Calculated properties

According to r²SCAN with HSE06 band edges, a Zr dopant on a Sc site in K₄Er₃ScO₈ in R3̄m (under the most favorable growth conditions for the defect) (remark: further charges may be stable) has a defect formation energy at mid-gap of -1.23 eV.
According to r²SCAN with HSE06 band edges, a S-site vacancy in CuMg₂InS₄ in I4̄2m has a charge-state transition level (2+/0) referenced to the VBM of 0.66 eV, a charge-state transition level (2+/0) under the CBM of 1.74 eV, a charge-state transition level (0/2−) referenced to the VBM of 2.33 eV and a charge-state transition level (0/2−) under the CBM of 0.07 eV.
According to r2SCAN meta-GGA, Cs₂Na₂Mg₄SbAs₃ in I4mm ((001) biaxial strain, ε∥ = -3.6%, ε⊥ = 0) has an average nearest-neighbor distance ⟨dNN⟩ of 2.914 Å, a d_min(Mg–first shell) of 2.633 Å and a longest Mg bond length in the first coordination shell of 3.291 Å.
According to r2SCAN meta-GGA, BaSr₂Ca₂ in P4/mbm has a Sr quadrupolar coupling constant CQ (absolute value) of 14.3 MHz, a highest Sr NQR frequency of 2.33 MHz, a main component Vzz of the EFG tensor at Ca of -0.30 ×10²¹ V/m², a Ca quadrupolar asymmetry parameter ηQ of 0.02, a Ca quadrupolar coupling constant CQ (absolute value) of 0.299 MHz and a highest Ca NQR frequency of 0.064 MHz.
At the r²SCAN+rVV10 with HSE06 band edges level, a Fe dopant on a Mg site in MgZnSe₂ in P4̄m2 (under the most favorable growth conditions for the defect) shows a defect formation energy at mid-gap of 0.26 eV.
According to r²SCAN+U, K₂CuCoF₆ in P4/mmm has a Cu quadrupolar coupling constant CQ (absolute value) of 57.2 MHz, a highest Cu NQR frequency of 28.6 MHz, a main component Vzz of the EFG tensor at Co of 9.42 ×10²¹ V/m², a Co quadrupolar asymmetry parameter ηQ of 0.04, a Co quadrupolar coupling constant CQ (absolute value) of 95.7 MHz and a highest Co NQR frequency of 20.5 MHz.
At the r2SCAN meta-GGA level, BiCu₂O₃ in P2₁/c shows a DOS at the Fermi level (SOC included) of 0.24 per eV per atom.
When Bi3TiNbO9 (Cmc21) is measured, the band gap is 3.1 eV (undoped). At the r²SCAN + SOC level, Bi₃TiNbO₉ (bismuth titanium niobate) in I4mm shows a SOC-corrected r2SCAN band gap of 1.95 eV.
According to r2SCAN meta-GGA, In₄GaP₅ in Imm2 has a wavenumber of the lowest-lying optical phonon at the Brillouin zone centre (negative if imaginary) of 58.79 cm⁻¹, a lattice thermal conductivity at 300 K, averaged over x, y and z of 36.12 W m⁻¹ K⁻¹ and a lattice thermal conductivity (κxx + κyy + κzz)/3 at 300 K with one isotope per element of 36.63 W m⁻¹ K⁻¹.
At the r2SCAN meta-GGA level, HfIr₅Al₄ in P4/mmm shows a computed band gap Eg of 0.0 eV.
According to r2SCAN meta-GGA, MgHgS₂ in P3m1 has a V/N of 24 Å³ per atom.
According to r2SCAN meta-GGA, the (151) surface of Ag7Al3 in Amm2 has a specific surface energy of 1.0 J m⁻².
According to r²SCAN+rVV10, Pt3SnBi5 in P2/m has a number of electrons in occupied 5d states per Pt atom of 9.0, a band center ε_5d − EF of occupied Pt states of -3.73 eV, a number of electrons in occupied 5s states per Sn atom of 1.6, a band center ε_5s − EF of occupied Sn states of -7.26 eV, a number of electrons in occupied 5p states per Sn atom of 2.5 and a band center ε_5p − EF of occupied Sn states of -3.06 eV.
According to r²SCAN+rVV10, Ca₃Y₂UAs₆ in C2/m has a number of electrons in occupied 4p states per As atom of 4.1 and an occupied As 4p band centre relative to the VBM of -1.38 eV.
At the r²SCAN+rVV10 with HSE06 band edges level, a S-on-Bi antisite in BiInS₃ in Pnma (under the most favorable growth conditions for the defect) (remark: further charges may be stable) shows a defect formation energy at mid-gap of 1.40 eV.
According to r2SCAN meta-GGA, La₂GeSi in Pmc2₁ has a mean net atomic charge of La from Bader analysis of 1.23 e, a mean net atomic charge of Ge from Bader analysis of -1.27 e and a mean net atomic charge of Si from Bader analysis of -1.19 e.
According to PBEsol+DMFT at 600 K with a fixed double counting, CaMgFe4 in F-43m (double counting: fixed, bands: pbesol, kelvin: 600) has a relative DMFT spectral weight of the magnetic ions at the poorer gap edge (taken as 0 for no gap or a gap set by a wide band) of 0.00 % and a mean long-time local moment on iron in dynamical mean-field theory of 1.90 Bohr magnetons.
At the r2SCAN meta-GGA level, Pt₂Si (diplatinum silicide) in I4/mmm shows a DOS at the Fermi level (SOC included) of 0.25 per eV per atom and an atomisation energy per atom including spin-orbit effects of 5.71 eV/atom.
At the r2SCAN meta-GGA level, BeTiN₂ in P3m1 shows a shear modulus G of 136 GPa and a Young's modulus of elasticity of 342 GPa.
At the r²SCAN+rVV10 level, Ba₂SrYS₄ in P2/m shows a bulk modulus of 60 GPa.
At the HSE06 hybrid DFT level, Mg₃In₂Te₆ in C2 shows a computed band gap Eg of 1.9 eV.
At the r²SCAN + SOC level, Sc₃MnC₃ in Cmcm shows a m_orb(Mn) for M ∥ c of -0.007 Bohr magnetons and a Mn orbital moment for magnetization along the a axis of 0.005 Bohr magnetons.
According to r2SCAN meta-GGA, Cs2KRhOF5 in I4mm has a ΔE_hull of 51 meV per atom, a cohesion energy of 3.89 eV/atom and a mass density of 4.62 g cm⁻³.
According to Boltzmann equation in r²SCAN, B₂AsP in I4̄2d has a coherence fraction κC/(κP + κC) at 300 K from r2SCAN BTE calculations of 0.09 %, a r2SCAN Boltzmann-transport lattice thermal conductivity anisotropy (highest/lowest direction) at 300 K of 1.00, a worst-direction phonon thermal conductivity kph at 300 K (Boltzmann transport, r2SCAN) of 262.88 W m⁻¹ K⁻¹, a mean relative phonon linewidth at 300 K (r2SCAN) of 0.1 % and an average κL (r2SCAN, 300 K) of 263.0 W m⁻¹ K⁻¹.